orthorhombic FePt₂Mn (space group Pmmm) was studied in PET-OMat-S (machine-learned potential), where its volume of the unit cell equals 51.92 Å³ and its number of atoms in the cell equals 4.